Calculated properties

Crystal  Space group  Case  Method  Result
YbMg2Bi2  P-3m1  (11-21) surface  r²SCAN  r²SCAN adsorption energy E_ads of molecularly adsorbed H2 -0.16 eV
NbIr3  P63/mmc  -  r²SCAN  plasma frequency ωp 5.17 eV; vF,rms 6.67 ×10⁵ m/s; interconnect figure of merit ρλ 12.7 ×10⁻¹⁶ Ω m²; ħω_p,min 4.80 eV; ωp,max 5.85 eV; product of resistivity and electron mean free path along the most favourable axis 9.84 ×10⁻¹⁶ Ω m²
Ba2YAg5S6(010) slab  C2/m  outermost layer Ba2YAg5S6, subsurface Ba2YAg5S6  r²SCAN  E_surf 0.65 J m⁻²
Nb2(PO4)3  C2/c  -  r²SCAN  elastic constant C44 42.1 GPa; elastic constant C55 42.0 GPa; elastic constant C66 52.3 GPa; elastic constant C15 21.3 GPa; elastic constant C25 0.2 GPa; elastic constant C35 5.4 GPa
monolayer BiOCl on PdTe2  -  -  r²SCAN+rVV10  rigid work of separation 0.219 J m⁻²; interfacial spacing 3.381 angstrom; work function Φ of the contact 4.790 eV; vacuum level shift on adding the 2D layer -0.035 eV
KNbS3  R-3  -  GGA-PBEsol  stiffness matrix element C33 25.46 GPa; stiffness matrix element C44 9.60 GPa; Poisson's ratio (Voigt–Reuss–Hill average) 0.289; longitudinal wave velocity of the polycrystalline aggregate 3.845 km/s; polycrystalline shear wave velocity 2.096 km/s; elastic-constant Debye temperature TD 238.5 K
double perovskite La2MnTiO6  -  at 600 K  r²SCAN+U  ω at 50% κph accumulation (100 nm grains) 58 1/cm; ω at 90% κph accumulation (100 nm grains) 226 1/cm
Cs3K2AgCl6  C2/m  -  r²SCAN+rVV10  convex hull distance ΔE_hull 67 meV/atom; cohesive energy (E_coh) 3.25 eV per atom; theoretical density 3.35 g/cc